Calculated properties

compound; symmetry; method; 400–700 nm absorption cross section per volume of a sphere in water in the small-particle limit [μm²/μm³]; 700–1350 nm absorption cross section per volume of a sphere in water in the small-particle limit [μm²/μm³]
Sc5Ir4Ag; P4/mmm; DFT (r2SCAN); 23; 4.0
LaNiRhSi2; P4/nmm; DFT (r2SCAN); 16; 6.7